Computed values

| Formula | Symmetry | Theory | Result |
|---|---|---|---|
| Ra3ThSe7 | Imm2 | r2SCAN+rVV10 | number of electrons in occupied 6d states per Th atom 2.3; number of electrons in occupied 5f states per Th atom 0.7; occupied Th 5f band center relative to the valence band maximum -0.96 eV; number of electrons in occupied 4p states per Se atom 4.8; occupied Se 4p band center relative to the valence band maximum -1.67 eV |
| SnS | P63mc | r2SCAN+rVV10 | number of electrons in occupied 5s states per Sn atom 1.8; DOS-weighted average of E − EF over occupied Sn 5s states -6.40 eV; number of electrons in occupied 5p states per Sn atom 1.8; number of electrons in occupied 3p states per S atom 4.5; DOS-weighted average of E − EF over occupied S 3p states -3.97 eV |
| La3N4Nb2P2 | I4/mmm, #139 | r²SCAN | number of electrons in occupied 3p states per P atom 3.7; DOS-weighted average of E − EF over occupied P 3p states -2.65 eV; number of electrons in occupied 2p states per N atom 4.0; DOS-weighted average of E − EF over occupied N 2p states -3.60 eV |
| Am3O3S | R-3, #148 | r²SCAN | number of electrons in occupied 6d states per Am atom 1.2; DOS-weighted average of E − EF over occupied Am 6d states -4.20 eV; number of electrons in occupied 5f states per Am atom 6.4; DOS-weighted average of E − EF over occupied Am 5f states -0.78 eV; number of electrons in occupied 2p states per O atom 4.7; DOS-weighted average of E − EF over occupied O 2p states -4.46 eV |
| BNNiZr | P4/nmm, #129 | r²SCAN | number of electrons in occupied 4d states per Zr atom 2.6; DOS-weighted average of E − EF over occupied Zr 4d states -4.01 eV; number of electrons in occupied 3d states per Ni atom 8.7; DOS-weighted average of E − EF over occupied Ni 3d states -2.87 eV; number of electrons in occupied 2p states per B atom 2.4; DOS-weighted average of E − EF over occupied B 2p states -5.05 eV |
| C8H10Cl2O2Ru | P-1 | r2SCAN+rVV10 | number of electrons in occupied 4d states per Ru atom 6.7; occupied Ru 4d band center relative to the valence band maximum -1.70 eV; number of electrons in occupied 1s states per H atom 0.7; occupied H 1s band center relative to the valence band maximum -6.43 eV; number of electrons in occupied 2p states per C atom 2.8; occupied C 2p band center relative to the valence band maximum -5.97 eV |
| C9H10ClNO5S | P-1, #2 | r2SCAN+rVV10 | number of electrons in occupied 2p states per N atom 1.8; occupied N 2p band center relative to the valence band maximum -8.16 eV; number of electrons in occupied 3p states per S atom 2.7; occupied S 3p band center relative to the valence band maximum -4.19 eV; number of electrons in occupied 3p states per Cl atom 5.0; occupied Cl 3p band center relative to the valence band maximum -3.02 eV |
| Mo2S2Sb | P21/m, #11 | r²SCAN | number of electrons in occupied 4d states per Mo atom 5.3; DOS-weighted average of E − EF over occupied Mo 4d states -3.21 eV; number of electrons in occupied 5s states per Sb atom 1.6; DOS-weighted average of E − EF over occupied Sb 5s states -9.66 eV; number of electrons in occupied 5p states per Sb atom 3.3; DOS-weighted average of E − EF over occupied Sb 5p states -3.22 eV |